{"compound": "ScWN3", "space_group": "#11", "system": "N vacancy, Wyckoff position 2e at (0.78, 0.25, 0.76)", "method": "r2SCAN with HSE06 band edges", "remark": "further charges may be stable", "photoluminescence linewidth at 300 K for recombination of a valence-band hole with the defect in charge state +2 [eV]": 0.50}
{"compound": "FeSi4P4", "space_group": "P1", "system": "O on P's site, site 1a at 0.76 0.64 0.56", "method": "r2SCAN with HSE06 band edges", "photoluminescence linewidth at 300 K for recombination of a valence-band hole with the defect in charge state 0 [eV]": 0.26}
{"compound": "NaZnP", "space_group": "#129", "system": "O on the P site", "method": "r2SCAN with HSE06 band edges", "remark": "further charges may be stable", "photoluminescence linewidth at 300 K for recombination of a valence-band hole with the defect in charge state -1 [eV]": 0.35}
{"compound": "Zr3TiO8", "space_group": "#121", "system": "Nb on the Zr site, Wyckoff position 4d (0, 0.5, 0.25)", "method": "r2SCAN with HSE06 band edges", "remark": "further charges may be stable", "photoluminescence linewidth at 300 K for recombination of a valence-band hole with the defect in charge state 0 [eV]": 0.66}
{"compound": "high-temperature La2WO6", "system": "O vacancy, site 2a: 0 0.01 0.54", "method": "r2SCAN with HSE06 band edges", "remark": "further charges may be stable", "photoluminescence linewidth at 300 K for recombination of a valence-band hole with the defect in charge state +1 [eV]": 0.67}
{"compound": "zircon-type CaCrO4", "system": "C on the O site", "method": "r2SCAN with HSE06 band edges", "remark": "further charges may be stable", "emission FWHM at 300 K for electron capture in charge state +2 [eV]": 0.59}
{"compound": "BaMg3TiN4", "space_group": "#8", "system": "Ba vacancy", "method": "r2SCAN with HSE06 band edges", "emission FWHM at 300 K for electron capture in charge state -1 [eV]": 0.45}
{"compound": "CaMgB14", "space_group": "#74", "system": "Al on the B site, 16j site at (0.16, 0.06, 0.84)", "method": "r2SCAN with HSE06 band edges", "emission FWHM at 300 K for electron capture in charge state +1 [eV]": 0.39}
{"compound": "Mg2CdSe3", "space_group": "#9", "system": "Cd vacancy", "method": "r2SCAN+rVV10 with HSE06 band edges", "emission FWHM at 300 K for electron capture in charge state -1 [eV]": 0.40}
{"compound": "La3ONS2", "space_group": "C2/m", "system": "P on S's site, site 4i at 0.37 0 0.52", "method": "r2SCAN with HSE06 band edges", "remark": "further charges may be stable", "emission FWHM at 300 K for electron capture in charge state 0 [eV]": 0.40}
{"compound": "brannerite-type ZnV2O6", "space_group": "C2/m", "system": "Si on V's site", "method": "r2SCAN with HSE06 band edges", "emission FWHM at 300 K for electron capture in charge state 0 [eV]": 0.64}
{"compound": "Y2MoO3(SeO3)3", "space_group": "#2", "system": "vanadium on the Mo site", "method": "r2SCAN with HSE06 band edges", "emission FWHM at 300 K for electron capture in charge state 0 [eV]": 0.63}
{"compound": "YSi3N5", "space_group": "#19", "system": "C on the N site, site 4a: 0.23 0.15 0.98", "method": "r2SCAN with HSE06 band edges", "emission FWHM at 300 K for electron capture in charge state 0 [eV]": 0.71}
{"compound": "BaSi(PO4)2", "space_group": "#12", "system": "Cl on the O site, Wyckoff 4i, at 0.32 0 0.88 in direct coordinates", "method": "r2SCAN with HSE06 band edges", "photoluminescence linewidth at 300 K for recombination of a valence-band hole with the defect in charge state -1 [eV]": 0.89}
{"compound": "MgCd2S3", "space_group": "#44", "system": "vanadium on the Mg site", "method": "r2SCAN with HSE06 band edges", "photoluminescence linewidth at 300 K for recombination of a valence-band hole with the defect in charge state 0 [eV]": 0.41}
{"compound": "loellingite FeAs2", "system": "Se on the As site", "method": "r2SCAN with HSE06 band edges", "emission FWHM at 300 K for electron capture in charge state +1 [eV]": 0.21}
{"compound": "Ag2MgSiSe3S", "space_group": "#8", "system": "F on the Se site, at (0.11, 0.23, 0.71) on the 4b Wyckoff position", "method": "r2SCAN with HSE06 band edges", "photoluminescence linewidth at 300 K for recombination of a valence-band hole with the defect in charge state -1 [eV]": 0.45}
{"compound": "Sr2MgTeO6", "space_group": "#12", "system": "Mg antisite on the Sr site", "method": "r2SCAN with HSE06 band edges", "emission FWHM at 300 K for electron capture in charge state +1 [eV]": 0.66}
{"compound": "Y4Hf3O12", "space_group": "#2", "system": "N on the O site, Wyckoff 2i, at 0.48 0.12 0.41 in direct coordinates", "method": "r2SCAN with HSE06 band edges", "emission FWHM at 300 K for electron capture in charge state 0 [eV]": 0.68}
{"compound": "Cd2SeS", "space_group": "P3m1", "system": "Cr on Cd's site, site 1b at 1/3 2/3 0.48", "method": "r2SCAN+rVV10 with HSE06 band edges", "photoluminescence linewidth at 300 K for recombination of a valence-band hole with the defect in charge state 0 [eV]": 0.30}
{"compound": "YScO2Se", "space_group": "#11", "system": "O vacancy, Wyckoff position 2e at (0.97, 0.25, 0.1)", "method": "r2SCAN with HSE06 band edges", "remark": "further charges may be stable", "photoluminescence linewidth at 300 K for recombination of a valence-band hole with the defect in charge state +1 [eV]": 0.64}
{"compound": "cuprite Cu2O", "system": "C on the O site", "method": "DFT-HSE06", "emission FWHM at 300 K for electron capture in charge state 0 [eV]": 0.20}
{"compound": "Zr3O3N2", "space_group": "#63", "system": "Zr self-interstitial", "method": "r2SCAN with HSE06 band edges", "remark": "further charges may be stable", "photoluminescence linewidth at 300 K for recombination of a valence-band hole with the defect in charge state +3 [eV]": 0.54}
{"compound": "RbCu2VS4", "space_group": "#40", "system": "S vacancy, at (0.25, 0.3, 0.51) on the 4b Wyckoff position", "method": "r2SCAN with HSE06 band edges", "remark": "further charges may be stable", "photoluminescence linewidth at 300 K for recombination of a valence-band hole with the defect in charge state 0 [eV]": 0.35}
{"compound": "HfZrO4", "space_group": "P21", "system": "O vacancy, site 2a at 0.43 0.14 0.37", "method": "r2SCAN with HSE06 band edges", "remark": "further charges may be stable", "photoluminescence linewidth at 300 K for recombination of a valence-band hole with the defect in charge state +1 [eV]": 0.61}
{"compound": "CaWO4", "space_group": "#88", "system": "N on the O site", "method": "r2SCAN with HSE06 band edges", "emission FWHM at 300 K for electron capture in charge state 0 [eV]": 0.69}
{"compound": "KNa2YSi6O15", "space_group": "#74", "system": "Na vacancy", "method": "r2SCAN with HSE06 band edges", "remark": "further charges may be stable", "emission FWHM at 300 K for electron capture in charge state 0 [eV]": 0.87}
{"compound": "double perovskite Ba2DySbO6", "system": "Mg on the Dy site", "method": "r2SCAN with HSE06 band edges", "emission FWHM at 300 K for electron capture in charge state 0 [eV]": 0.62}
{"compound": "SiO2", "space_group": "#9", "system": "B on the Si site, site 4a: 0 0.13 0", "method": "r2SCAN with HSE06 band edges", "remark": "further charges may be stable", "emission FWHM at 300 K for electron capture in charge state 0 [eV]": 0.96}
{"compound": "Cd3ZnTe4", "space_group": "#215", "system": "Te self-interstitial", "method": "r2SCAN+rVV10 with HSE06 band edges", "emission FWHM at 300 K for electron capture in charge state +1 [eV]": 0.21}
{"compound": "monoclinic Sr2ScSbO6", "system": "N on the O site, Wyckoff position 4e at (0.31, 0.23, 0.03)", "method": "r2SCAN with HSE06 band edges", "emission FWHM at 300 K for electron capture in charge state 0 [eV]": 0.67}
{"compound": "Si2ON2", "space_group": "Cmc21", "system": "Nb on Si's site", "method": "DD-RSH-CAM", "emission FWHM at 300 K for electron capture in charge state +1 [eV]": 0.79}